Simulation summary

| Formula | Space group | Method | Remark | Result |
|---|---|---|---|---|
| K₃Ni₂F₇ | I4/mmm | r2SCAN+U | - | highest phonon frequency 532 cm-1; highest longitudinal phonon frequency at gamma 513 cm-1; mean phonon frequency 226 cm-1; Debye temperature of the mean phonon frequency 434 K; widest phonon gap 10 cm-1; zero point energy 42.0 meV/atom |
| SrNi₂Fe(PO₄)₃ | Imma | r2SCAN+U | - | highest phonon frequency 1178 cm-1; highest longitudinal phonon frequency at gamma 1172 cm-1; mean phonon frequency 472 cm-1; Debye temperature of the mean phonon frequency 905 K; widest phonon gap 196 cm-1; zero point energy 87.8 meV/atom |
| Ge2TeSe | Pm | r2SCAN+rVV10 | may be too low, without LO-TO splitting | highest phonon frequency 204 cm-1 |
| K₃V₅O₁₄ | P31m | r²SCAN | - | highest phonon frequency 1058 cm-1; highest longitudinal phonon frequency at gamma 1056 cm-1; mean phonon frequency 371 cm-1; Debye temperature of the mean phonon frequency 712 K; widest phonon gap 115 cm-1; zero point energy 69.0 meV/atom |
| Rb₂In₂As₂O | C2/m | r2SCAN+rVV10 | - | highest phonon frequency 661 cm-1; highest longitudinal phonon frequency at gamma 661 cm-1; mean phonon frequency 143 cm-1; Debye temperature of the mean phonon frequency 274 K; widest phonon gap 356 cm-1; zero point energy 26.6 meV/atom |
| La₂SnO₅ | Pnma | r²SCAN | - | highest phonon frequency 704 cm-1; mean phonon frequency 293 cm-1; Debye temperature of the mean phonon frequency 562 K; widest phonon gap 0 cm-1; zero point energy 54.5 meV/atom; isochoric specific heat at 298 K 0.345 J/(g K) |
| VP₂S₆ | P1 | r2SCAN+rVV10 | - | highest phonon frequency 605 cm-1; highest longitudinal phonon frequency at gamma 605 cm-1; mean phonon frequency 277 cm-1; Debye temperature of the mean phonon frequency 531 K; widest phonon gap 86 cm-1; zero point energy 51.5 meV/atom |
| Pd₁₆S₇ | I4̄3m | r²SCAN | - | highest phonon frequency 387 cm-1; mean phonon frequency 177 cm-1; Debye temperature of the mean phonon frequency 339 K; widest phonon gap 68 cm-1; zero point energy 32.9 meV/atom; isochoric specific heat at 298 K 0.276 J/(g K) |
| TmP₅ | P2₁/m | r²SCAN | - | highest phonon frequency 509 cm-1; mean phonon frequency 272 cm-1; Debye temperature of the mean phonon frequency 522 K; widest phonon gap 91 cm-1; zero point energy 50.6 meV/atom; isochoric specific heat at 298 K 0.391 J/(g K) |
| Ag₂CuSbS₄ | I4̄2m | r²SCAN | may be too low, without LO-TO splitting | highest phonon frequency 344 cm-1 |
| Dy₃CuSnSe₇ | P6₃ | r²SCAN | - | highest phonon frequency 265 cm-1; highest longitudinal phonon frequency at gamma 265 cm-1; mean phonon frequency 130 cm-1; Debye temperature of the mean phonon frequency 249 K; widest phonon gap 29 cm-1; zero point energy 24.1 meV/atom |
| BaSrZnP₂ | Cmc2₁ | r2SCAN+rVV10 | - | highest phonon frequency 298 cm-1; highest longitudinal phonon frequency at gamma 298 cm-1; mean phonon frequency 158 cm-1; Debye temperature of the mean phonon frequency 303 K; widest phonon gap 11 cm-1; zero point energy 29.4 meV/atom |
| CuZnP2O7 | P-1 | r²SCAN | - | highest phonon frequency 1239 cm-1; highest longitudinal phonon frequency at gamma 1239 cm-1; mean phonon frequency 486 cm-1; Debye temperature of the mean phonon frequency 933 K; widest phonon gap 173 cm-1; zero point energy 90.4 meV/atom |
| Cu₄HfTe₄ | I4̄2m | r2SCAN+rVV10 | - | highest phonon frequency 228 cm-1; highest longitudinal phonon frequency at gamma 221 cm-1; mean phonon frequency 124 cm-1; Debye temperature of the mean phonon frequency 238 K; widest phonon gap 13 cm-1; zero point energy 23.1 meV/atom |
| FeAlF6 | R-3 | r2SCAN+U | - | highest phonon frequency 743 cm-1; highest longitudinal phonon frequency at gamma 743 cm-1; mean phonon frequency 341 cm-1; Debye temperature of the mean phonon frequency 655 K; widest phonon gap 31 cm-1; zero point energy 63.5 meV/atom |
| BaCa₂Te₃ | P3̄m1 | r2SCAN+rVV10 | - | highest phonon frequency 214 cm-1; mean phonon frequency 110 cm-1; Debye temperature of the mean phonon frequency 211 K; widest phonon gap 0 cm-1; zero point energy 20.5 meV/atom; isochoric specific heat at 298 K 0.243 J/(g K) |
| HfZr2Ni4Bi2Sb2 | I-42m | r²SCAN | - | highest phonon frequency 252 cm-1; highest longitudinal phonon frequency at gamma 252 cm-1; mean phonon frequency 161 cm-1; Debye temperature of the mean phonon frequency 308 K; widest phonon gap 8 cm-1; zero point energy 29.8 meV/atom |
| SrAgBi | P6₃/mmc | r2SCAN+rVV10 | has imaginary modes; may be too low, without LO-TO splitting | highest phonon frequency 151 cm-1 |